Computed values

Q: What does DFT-r2SCAN give for TiCuGa (space group Cmcm)?
A: The colour CIELAB (L*) is 79, the colour CIELAB (a*) is 0.00, the colour CIELAB (b*) is 1 and the colour CIELAB (C*) is 1.